At the r2SCAN+rVV10 with HSE06 band edges level, ditantalum nitride (101̄0) (P3̄1m)/gallium phosphide (110) (F4̄3m) (remark: this method failed a lab check: a barrier's change between two metals on one substrate) shows a Schottky barrier height for electrons of 1.09 eV and a Schottky barrier height for holes of 1.12 eV.

According to DFT-r2SCAN, AlMo₂Mn (F4̄3m) (remark: not the ground state; doubtful) has a V/N of 15 Å^3/atom.

According to r2SCAN+rVV10 with HSE06 band edges, niobium replacing tungsten in WMoTe₂Se₂ (P6̄m2) has an acceptor ionization energy (0/-1) of 0.07 eV and a (0/-1) defect level below the bottom of the conduction band of 0.98 eV.

At the PET-MAD-S 1.6 (machine-learned potential) level, Cd₅Zn₃Se₆Te₂ (R3m) shows a ΔH_f of -0.7 eV atom⁻¹.

At the DFT-r2SCAN level, Ca2Mg3Si4 (C2/m) shows an ε″ (interband, 0.5 eV) of 24, an ε″ (interband, 0.75 eV) of 18, an ε″ (interband, 1 eV) of 13, an ε″ (interband, 1.25 eV) of 11, an ε″ (interband, 1.5 eV) of 12 and an ε″ (interband, 2 eV) of 17.

At the r2SCAN+rVV10 with HSE06 band edges level, nitrogen replacing sulfur in Ag₂In₂Te₃S (C2) (in the growth regime where the defect forms most readily) shows a defect formation energy at the valence band maximum (q = 0) of 3.44 eV and a defect formation energy at the valence band maximum (q = -1) of 3.48 eV.

At the DFT-r2SCAN level, Ta5Ru (C2/m) shows a DOS(E_F) (with SOC) of 0.69 per eV per atom and a cohesive energy with SOC of 7.51 eV atom⁻¹.

According to DFT-r2SCAN, C14 TaMn₂ has a shear modulus G of 115 GPa, a modulus of elasticity of 261 GPa, a transverse contraction ratio of 0.13, a D_calc of 11.3 g/cc, an incompressibility K of 118 GPa and an A^U of 0.05.

According to DFT-r2SCAN, Heusler Ni₂HfAl (100) (terminated by half a layer of Ni over HfAl) has a work function φ of 4.4 eV.

According to r2SCAN+rVV10 with HSE06 band edges, P42/mnm NiF2(101) on C2/c Ta2O5(100) has a valence band lineup (film measured from the substrate) of 0.176 eV and a conduction band lineup (film measured from the substrate) of 1.48 eV.

At the DFT-r2SCAN level, Y4Zr3O12 (P1) shows a mean Y on-site force constant of 248 N/m, a mean Zr on-site force constant of 328 N/m and a mean O on-site force constant of 188 N/m.

According to DFT-r2SCAN, Zr5SbP2 (I4/mcm) has an ε″ (interband, 3 eV) of 11 and an ε″ (interband, 5 eV) of 11.

At the MACE-MPA-0 (machine-learned potential) level, CdIn₇ (Fm3̄m) shows a V/N of 27 Å^3/atom.

At the r2SCAN+rVV10 level, CaAg₂(O₂)Br₂ (C2/m) shows a shear modulus G of 18 GPa and a modulus of elasticity of 48 GPa.

At the DFT-r2SCAN level, α-molybdenum diboride shows an occupation n_4d per Mo atom of 5.1, an occupied Mo 4d band centre relative to E_F of -4.16 eV, an occupation n_2p per B atom of 2.5 and an occupied B 2p band centre relative to E_F of -6.60 eV.

According to DFT-r2SCAN, Al₂InGa₅As₇Sb (Pm) (-0.5% axial strain in the [001] direction) has an E(ε) − E(0) of 0.237 meV atom⁻¹ and a uniaxial stress (tension positive) of -0.593 GPa.